First-principles data

r²SCAN with HSE06 band edges run on Cu2ScInO4 (P-3m1, no. 164), V_{In} defect, defect formation energy minimized over growth conditions (remark: further charges may be stable) finished: defect formation energy at the valence band maximum (q = -2) = 5.97 eV, defect formation energy at the valence band maximum (q = -3) = 7.11 eV
DFT-HSE06 run on CdIn2SiAs4 (I-42m), (001) surface, ending in half a plane of In over 2 As, from the bulk band edges finished: E_vac − E_VBM = 4.93 eV